Computed values

Q: What does PET-MAD-S 1.6 (machine-learned potential) give for Rb2CaHfSe4 (C2/m, no. 12)?
A: The cell volume (Z = 2) is 466.4 Å³ and the volume per atom is 29.15 Å³.

Task: estimate the mBEEF result for BiMoN3 (Cmcm, no. 63).
Answer: unit cell volume (Z = 4) 293.3 Å³

Q: What does hybrid DFT (HSE06) give for YSc4AlN6 (Pmmm, no. 47)?
A: The cell volume (12 atoms) is 136.9 Å³.

Task: estimate the DFT-PBEsol result for GeSb2S2Te2 (Imm2, no. 44).
Answer: unit cell volume (Z = 2) 381.8 Å³

Task: estimate the DFT-PBEsol result for HfMoSi (Pnma).
Answer: unit cell volume (12 atoms) 194.3 Å³ and volume per atom 16.19 Å³

Q: What does DFT (r2SCAN) give for Zr3Ni2Si3 (Pnma, no. 62)?
A: The unit cell volume is 530.6 Å³, the number of formula units Z is 4 and the volume per atom is 16.58 Å³.

Task: estimate the DFT-PBEsol result for Mg4SiGe3P2As6 (P1, no. 1).
Answer: unit cell volume 377.6 Å³ and number of formula units Z 1

Q: What does DFT (r2SCAN) give for Ca8Mg6AlCd (Cmmm)?
A: The cell volume is 957.7 Å³ and the number of formula units Z is 2.